Computed values

melt-quenched amorphous Zr0.63Hf0.37O2 by r²SCAN+rVV10 (remark: a learned potential made the glass; this method failed its lab check; its conductivities tend to be low) => κ at room temperature in the Allen-Feldman model 0.959 W/mK, thermal diffusivity at room temperature 0.374 mm²/s